Computed values

Calculations on RbRu(HF2)F4 (P1) with r2SCAN yield an enthalpy of formation of -2.20 eV/atom.

With r2SCAN+rVV10, we obtain for Ti3Si (Cmcm) an enthalpy of formation of -0.51 eV/atom.

Calculations on InN (F-43m) with r2SCAN+rVV10 yield an enthalpy of formation of -0.14 eV/atom. As measured, InN (P63mc) has a formation enthalpy of -4.8 kcal/mol, or -0.104 eV/atom (298 K).

Calculations on CuSiO (C2) with r2SCAN yield an enthalpy of formation of -1.46 eV/atom.

Calculations on CaLa2TiO6 (R3) with PBEsol yield an enthalpy of formation of -3.34 eV/atom.

Calculations on MoI3 (P63/mcm) with r2SCAN+U+rVV10 yield an enthalpy of formation of -0.47 eV/atom. In experiments on MoI3 (phase not stated), the formation enthalpy is -113 kJ/mol.

With r2SCAN, we obtain for CaCoIn5 (P4/mmm) an enthalpy of formation of -0.23 eV/atom.

Calculations on YCuMnGe2 (I-4m2) with HSE06 yield an enthalpy of formation of -0.54 eV/atom.